Calculated properties

27R-silicon carbide, -1.5% uniaxial deformation along [1-100] by DFT (PBEsol) → E_strained − E_unstrained 3.422 meV atom⁻¹, uniaxial stress (tension positive) -7.084 GPa
Ca2InAlS5 (calcium indium aluminum sulfide) (Cmc2_1, no. 36) by r2SCAN meta-GGA → largest linear electro-optic coefficient 2.60 pm/V, largest EO figure of merit n³r 33.6 pm/V, highest n³r normalized by the relative permittivity in the field direction 1.93 pm/V
intermetallic Pd12CuZn3 (P4/mmm, no. 123) by r2SCAN meta-GGA → imaginary part of the interband dielectric function at 0.5 eV 115, imaginary part of the interband dielectric function at 0.75 eV 53, imaginary part of the interband dielectric function at 1 eV 27, imaginary part of the interband dielectric function at 1.25 eV 21, imaginary part of the interband dielectric function at 1.5 eV 20, imaginary part of the interband dielectric function at 2 eV 16
Sr2CoCuN (strontium cobalt copper nitride) (P4/mmm, no. 123) by r2SCAN meta-GGA → 400–700 nm absorption cross section per volume of a sphere in water in the small-particle limit 22 μm²/μm³, 700–1350 nm absorption cross section per volume of a sphere in water in the small-particle limit 10 μm²/μm³
Mg3SiPN5 (Pna2_1, no. 33) by r2SCAN+rVV10 → calculated density 3.14 g/cm³, energy relative to competing phases 6 meV atom⁻¹, cohesive energy E_c 5.05 eV/atom
Mn2Ca3Si3O12 (110) (I4_1/a, no. 88), terminated by half a plane of O over 3 O and, on the other side, terminated by half a plane of O over Mn4O4 by r2SCAN+U → mean surface energy γ 1.46 J/m^2, E − E_VBM of occupied surface states 0.15 eV, unoccupied surface-state position below the conduction band edge 0.35 eV, mean tensile surface stress averaged over in-plane directions -0.8 N/m
Ni3S2 (trinickel disulfide) (P-42_1m, no. 113) by r2SCAN meta-GGA → electric field gradient V_zz at S -2.88 ×10²¹ V/m², η of the EFG at S 0.53, S quadrupolar coupling constant C_Q (absolute value) 4.83 MHz, maximum sulfur nuclear quadrupole resonance (NQR) frequency 2.53 MHz
intermetallic Y5Pt2In (I4/mcm, no. 140) by r2SCAN meta-GGA → net spin moment 0.07 μB per atom
ZnRh2Se4 (zinc rhodium selenide) (Fd-3m, no. 227), free holes by r2SCAN + spin-orbit coupling (remark: The undoped crystal's own electrons and holes change the coefficient by 10 μV/K or more up to 10¹⁹ per cm³ at 600 K and up to 10²⁰ at 900 K, and the second set's often at heavier doping and lower temperature too. Those values, of which some even have their sign reversed, hang on the gap, and on giving electrons and holes the same relaxation time. r2SCAN usually makes a gap too narrow. HSE06 gives these bands a gap of 1.17 eV) → peak relaxation-time-normalized power factor at 300 K 26 ×10¹⁰ W/(m K² s), peak relaxation-time-normalized power factor at 600 K 29 ×10¹⁰ W/(m K² s), peak relaxation-time-normalized power factor at 900 K 28 ×10¹⁰ W/(m K² s)
NaCd2GaSe4 (sodium cadmium gallium selenide) (I-42m, no. 121) by rev-vdW-DF2 → directionally averaged hole effective mass (harmonic mean) 0.283 mₑ
LaAg3Ni4O12 (lanthanum silver nickel oxide) (Im-3, no. 204) by r2SCAN+DMFT at 600 K, paramagnetic → largest DMFT instantaneous on-site magnetic moment (z component) 1.35 μB, largest screened local moment along one axis from paramagnetic DMFT 0.58 μB, DMFT gap in the paramagnetic phase 0.0 eV
RbLiPuO3 (rubidium lithium plutonium oxide) (P2_1/m, no. 11) by r2SCAN+U → energy above the convex hull 22 meV atom⁻¹, calculated density 6.29 g/cm³
amorphous SiO2, As on Si's site, mean over sites, Fermi level at the valence band's top, against black As and Si by r2SCAN meta-GGA (remark: the same calculation in HSE06 failed its lab check; a learned potential made the glass) → E_form for charge state +1 3.93 eV, E_form for charge state 0 6.79 eV, E_form for charge state -1 9.83 eV
intermetallic MnPd2 (Pnma, no. 62), at 600 kelvin by r2SCAN meta-GGA (remark: metallic, and in good metals electrons carry most of the heat; the lattice part leaves out scattering by electrons, so may be too high) → phononic part of the thermal conductivity for heat flow along the crystallographic a axis 2.3 W/(m K), lattice thermal conductivity κ_l in the b direction 2.1 W/(m K), κ_ph ∥ c 2.1 W/(m K)
Li3TaO4 (lithium orthotantalate) (C2/m, no. 12), neutral point defect V(Ta), 48-atom simulation cell by mBEEF → M_tot per cell 5 μB, maximum spin magnetic moment on a single atom 0.892 μB
AcGa3B4O12 (R32, no. 155) by r2SCAN meta-GGA → atomic volume 10.1 Å³/atom
Sr4(CN2)N2 (Pnma), (101) surface, ending in Sr over N, N (out of CN), Sr, C (out of CN) and 2 N by r2SCAN meta-GGA → surface relaxation Δz of the outer Sr atoms (relative to the slab center, outward positive) 0.16 Å
La2BiO5 (lanthanum bismuth oxide) (P2_1/c, no. 14) by r2SCAN + spin-orbit coupling (remark: The undoped crystal's own electrons and holes change the coefficient by 10 μV/K or more up to 10²⁰ per cm³ at 300 K, up to 10²⁰ at 600 K and up to 10²¹ at 900 K, and the second set's often at heavier doping and lower temperature too. Those values, of which some even have their sign reversed, hang on the gap, and on giving electrons and holes the same relaxation time. r2SCAN usually makes a gap too narrow. HSE06 gives these bands a gap of 0.11 eV) → electrical conductivity divided by relaxation time (undoped, third-best conducting axis, 300 K) 0.25 ×10¹⁸ per Ω m s, electrical conductivity divided by relaxation time (undoped, third-best conducting axis, 600 K) 0.60 ×10¹⁸ per Ω m s, electrical conductivity divided by relaxation time (undoped, third-best conducting axis, 900 K) 0.87 ×10¹⁸ per Ω m s
CsCrCl3 (cesium chromium trichloride) (C2/c, no. 15), at 300 kelvin by r2SCAN+U+rVV10 → lattice contribution to the thermal conductivity along a within one grain of size 100 nm 0.55 W/(m K), lattice thermal conductivity along the b axis within a single 100 nm grain 0.51 W/(m K), lattice thermal conductivity along the c axis within a single 100 nm grain 1.1 W/(m K)
intermetallic TaPt3 (Pmmn, no. 59) by r2SCAN meta-GGA → DOS at E_F with SOC 0.49 per eV per atom, cohesion energy calculated with SO coupling 6.48 eV/atom
ThOS (thorium oxysulfide) (P4/nmm, no. 129) by r2SCAN meta-GGA → root mean square atomic displacement (Th, ∥ c, 298 K) 0.065 Å, rms displacement of Th perpendicular to c at 298 K 0.060 Å, root mean square atomic displacement (O, ∥ c, 298 K) 0.076 Å, rms displacement of O perpendicular to c at 298 K 0.073 Å, root mean square atomic displacement (S, ∥ c, 298 K) 0.073 Å, rms displacement of S perpendicular to c at 298 K 0.079 Å
ZrPdAs (zirconium palladium arsenide) (Pmmn, no. 59) by r2SCAN meta-GGA → Zr-4d N(E_F) per eV per Zr atom 0.79, Pd-4d N(E_F) per eV per Pd atom 0.17, As-4s N(E_F) per eV per As atom 0.012, As-4p N(E_F) per eV per As atom 0.064
Na2ZnS2 (sodium zinc sulfide) (Ibam, no. 72), at 300 kelvin by r2SCAN meta-GGA → phonon thermal conductivity (κ_ph) 1.4 W/(m K), k_L (no isotope scattering) 1.4 W/(m K), κ_L at 100 nm grain size 1.1 W/(m K), thermal diffusivity of the lattice 0.75 mm²/s, volumetric heat capacity at constant volume 1.86 MJ/(m³ K), heat-capacity-weighted anharmonic phonon linewidth as a percentage of frequency 6.5
PbRbIBr2 (P4/mbm, no. 127) by HSE06 hybrid DFT → computed VBM–CBM gap 2.14 eV